First-principles data

| crystal | symmetry | system | functional | result |
|---|---|---|---|---|
| GaOF | P41212 | at 300 K | r²SCAN | cubic anharmonic force as a percentage of the harmonic force at classical thermal displacements 15; Γ_4ph as a percentage of Γ_total for heat-carrying phonons 7; Wigner coherence term as a percentage of total κL 3 |
| CsGeVI6 | C2 | - | r2SCAN+U+rVV10 | magnetization M 0.22 μ_B/atom |